First-principles data

With DFT-r2SCAN, we obtain for a small hole polaron in Zn3Se2S in Cc (remark: no self-trapped carrier was found) an E_trap of 0.00 eV.
With HSE06 + spin-orbit coupling, we obtain for SnGe3S4 in Pm an intrinsic thermopower at 900 K with a scattering rate proportional to the density of states of -553 uV/K.
With SevenNet-l3i5 (machine-learned potential), we obtain for V4AuSiC2 in P-6m2 a lowest optical-branch frequency at the BZ center (negative for an imaginary mode) of 51.33 cm^-1.
With r2SCAN+U, we obtain for Sr3Ca5Mn3Fe5O24 in P1 a total magnetic moment per atom of 0.7 μB/atom.
Calculations on the (130) surface of Ti4SiN2 in Cmcm with DFT-r2SCAN yield a r2SCAN Ead(CO) of -2.378 eV.
Calculations on GaVI4 in P2/m with r2SCAN+U+rVV10 yield a Ga 4s partial density of states at the Fermi level per eV per Ga atom of 0.49, a Ga 4p partial density of states at the Fermi level per eV per Ga atom of 0.011, a V 3d partial density of states at the Fermi level per eV per V atom of 0.17 and an I 5p partial density of states at the Fermi level per eV per I atom of 0.18.
With DFT-r2SCAN, we obtain for PdCd2In in P63/mmc a n(Pd 4d) per atom summed over filled states of 9.5, an occupied Pd 4d band centre relative to EF of -3.33 eV, a n(Cd 4d) per atom summed over filled states of 10, an occupied Cd 4d band centre relative to EF of -9.30 eV, a n(In 5s) per atom summed over filled states of 1.5 and an occupied In 5s band centre relative to EF of -5.73 eV.
With DFT-r2SCAN, we obtain for Ti2Sn in P63/mmc a formation energy per atom of -0.4 eV per atom.
With r2SCAN+rVV10, we obtain for Cu2InGaTe4 in I-4 a centre of gravity of the occupied Ga 4s states with respect to the top of the valence band of -7.46 eV, a n(Ga 4p) per atom summed over filled states of 1.9, a n(Te 5s) per atom summed over filled states of 1.7, a centre of gravity of the occupied Te 5s states with respect to the top of the valence band of -11.82 eV, a n(Te 5p) per atom summed over filled states of 4.4 and a centre of gravity of the occupied Te 5p states with respect to the top of the valence band of -3.34 eV.
With r2SCAN+U+rVV10, we obtain for MnTcBr6 in P-31m a n(Mn 3d) per atom summed over filled states of 5.2, a centre of gravity of the occupied Mn 3d states with respect to the top of the valence band of -3.22 eV, a n(Tc 4d) per atom summed over filled states of 5.3, a centre of gravity of the occupied Tc 4d states with respect to the top of the valence band of -2.98 eV, a n(Br 4p) per atom summed over filled states of 5.3 and a centre of gravity of the occupied Br 4p states with respect to the top of the valence band of -2.15 eV.
Calculations on La3Al2MoO9 in P-3m1 with r2SCAN+U yield an average spin moment per Mo atom including induced moments of 3 Bohr magnetons.
Calculations on C12H19BiN2O4S in Pc with DFT-HSE06 yield a theoretical band gap of 5.1 eV.
With r2SCAN+rVV10, we obtain for P21/c LaTaO4(100) on F-43m AlP(110) an ideal work of separation (W_sep) of 1.53 J/m^2, a minimum distance across the interface d_min of 1.83 Å and a potential step due to the interface dipole of -2.70 eV.
With AMSET without the carriers' screening of phonons (r2SCAN's bands fitted to HSE06's, with spin-orbit coupling), we obtain for Zr10Co5Ir4CuSn2Bi8 in P-4 (temperature: 900, bands: hse06, carriers: electrons, doping: 19) a Seebeck coefficient calculated with AMSET at 900 K and an electron concentration of 10¹⁹ cm⁻³ of -460 uV/K, an n-type PF_max at 900 K calculated with AMSET of 12.8 μW/(cm K²), an n-type PF_max at 900 K (AMSET, best axis) of 31.4 μW/(cm K²), a thermoelectric power factor (PF) anisotropy ratio, best/worst axis, with electron doping optimised for the best axis (AMSET, T = 900 K) of 8.9 and a peak n-type ZT at 900 K with an assumed lattice thermal conductivity of 0.79.
Calculations on the (001) surface of Ba3ZrRuO7 in I4mm (ending in O over Ba and ZrO2) with DFT-r2SCAN yield an E_vac − EF of 1.8 eV.
With HSE06, on the structure from r2SCANh, we obtain for CaHgO2 in R-3m a high-frequency dielectric constant (HSE06) of 3.66.
With r2SCAN+rVV10, we obtain for CsCuNpTe3 in Cmcm a mean net atomic charge of Cs from Bader analysis of 0.77 e, a mean net atomic charge of Cu from Bader analysis of 0.18 e, a mean net atomic charge of Np from Bader analysis of 1.69 e and a mean net atomic charge of Te from Bader analysis of -0.88 e.
With DFT-r2SCAN, we obtain for monocalcium aluminate in P21/m an explicit (electron-phonon) part of the temperature derivative of the energy gap at 300 K of -0.49 meV/K, a constant-volume zero-point band-gap renormalisation of -657 meV and a fixed-lattice el-ph ΔEg(300 K) including ZPR of -724 meV.
Calculations on SrPt2InSn in P21/m with DFT-r2SCAN yield a n(Sn 5s) per atom summed over filled states of 1.5, an occupied Sn 5s band centre relative to EF of -7.84 eV, a n(Sn 5p) per atom summed over filled states of 2.9 and an occupied Sn 5p band centre relative to EF of -3.44 eV.
With MACE-MPA-0 (machine-learned potential), we obtain for HfTi5Fe4Cu2 in I4/mmm a VRH shear modulus G of 60.07 GPa, an E_VRH of 158.3 GPa, a C11 of 229.6 GPa, a C12 of 93.09 GPa, a C13 of 114.3 GPa and a C33 of 200.2 GPa.
With DFT-r2SCAN, we obtain for Sr3CaAu6Sn4 in R-3m a modulus of rigidity (G) of 19.7 GPa, a Young's modulus of 53.1 GPa, a ν of 0.35, a volumetric mass density of 9.43 g/cm3, a bulk modulus (K) of 56.3 GPa and a universal elastic anisotropy index of 0.55.
Calculations on CsNa2Sb in Pmmn with r2SCAN+rVV10 yield a formation energy per atom of -0.6 eV per atom.
Calculations on ZrTl3Cd3 in R-3m (superlattice with 1/1 periodicity) with r2SCAN+rVV10+SOC yield an electronic DOS in a window of about ±0.4 eV centered on the Fermi energy of 0.347 states/eV per atom.
Calculations on a film of In2O3(100) [Ia-3] on KF(100) [Fm-3m] with r2SCAN+rVV10 yield a minimum distance across the interface d_min of 2.05 Å.
With DFT-r2SCAN, we obtain for Sc6VBi2 in P-62m a n(Bi 6p) per atom summed over filled states of 4.1 and an occupied Bi 6p band centre relative to EF of -3.08 eV.
Calculations on SiAs2Te4 (0001) in R-3m (Te-terminated, with As beneath) with r2SCAN+rVV10 yield an outward shift δz of outer Te atoms with respect to mid-slab of 0.00 Å.
Calculations on CsMgPuSe3 in Cmcm with r2SCAN+rVV10 yield a total magnetic moment per atom of 0.0 μB/atom.
Calculations on AuHg2GaS4 in I-42m with DFT-PBEsol yield a cell volume per atom of 23 A^3/atom.
With DFT (LDA), we obtain for YSeCl in Pmmn (remark: doubtful) a me* of 0.67 m_e.
Calculations on C13H9CoNO5 in C2/c with r2SCAN+rVV10 (remark: without LO-TO splitting) yield an ω_max(Γ) of 3268 cm^-1.
With r2SCAN+rVV10, we obtain for Rb3H2I3 in P-1 a conduction-band density-of-states effective mass of 0.51 m_e, a CB effective density of states at 300 K of 9.1e+18 cm^-3, an energy difference between the first and second conduction bands of 0.54 eV, a valence-band hole effective mass of 2.0 m_e, a hole density-of-states effective mass of 3.6 m_e and a NV (300 K) of 1.7e+20 cm^-3.
With DFT-r2SCAN, we obtain for SrCuSbOSe2 in P21/m a main component Vzz of the EFG tensor at Sr of -3.55 ×10²¹ V/m², a strontium electric field gradient (EFG) asymmetry parameter of 0.31, a modulus of the strontium nuclear quadrupole coupling e²Qq/h of 26.2 MHz, a max. NQR freq. (Sr) of 4.33 MHz, a main component Vzz of the EFG tensor at Cu of -1.53 ×10²¹ V/m² and a copper electric field gradient (EFG) asymmetry parameter of 0.73.